ordered IrGe₀.₅Si₀.₅ (Pmn2₁) by PBEsol => conventional cell volume 118.0 Å³, number of atoms in the cell 8
4H-Au by PBEsol => unit cell volume 67.97 Å³, number of atoms in the cell 4
KCd₂ (Imma) by r2SCAN => unit-cell volume (12 atoms) 373.1 Å³
Mg₃Pd₂ (P4/mbm) by r2SCAN => cell volume (10 atoms) 175.2 Å³
FeNbO₄ (F222) by PET-OMat-S (machine-learned potential) => conventional cell volume 310.5 Å³, number of formula units Z 4
ordered LiGaSe₀.₅Te₁.₅ (Fmm2) by PBEsol => volume of the conventional unit cell (32 atoms) 779.8 Å³
NiGeS (P2₁/c) by r2SCAN => unit cell volume (Z = 4) 181.9 Å³
MnPtNi₆ (P4/mmm) by PBEsol => unit cell volume 89.92 Å³, number of atoms in the cell 8
V5B6 (Cmmm) by r2SCAN => cell volume 190.3 Å³, number of formula units Z 2
LiHgC12 (P6/mmm) by MACE-MPA-0 (machine-learned potential) (remark: doubtful: it relaxed to a cell whose proportions differ from the given one's by over 8%) => unit cell volume 172.3 Å³, number of formula units Z 1
Rb2LiScH6 (Fm-3m) by PBEsol => cell volume V (40 atoms) 585.2 Å³
HgNb₂O₆ (C2/m) by r2SCAN => cell volume V (Z = 2) 245.5 Å³, volume per atom 13.64 Å³
AsI₃ (R-3) by optB88-vdW (remark: it relaxed far from the starting structure) => unit cell volume (hexagonal axes, Z = 6) 904.8 Å³
LaZn₂Si₂ (I4/mmm) by r2SCAN => conventional cell volume 186.3 Å³, number of formula units Z 2, volume per atom 18.63 Å³
Cs₂Ru₃Ir₃P₅ (I-4m2) by r2SCAN+rVV10 => unit cell volume 527.0 Å³, number of formula units Z 2, volume per atom 20.27 Å³
Mn₂V₃O₈ (P31c) by r2SCAN+U => cell volume V (26 atoms) 288.9 Å³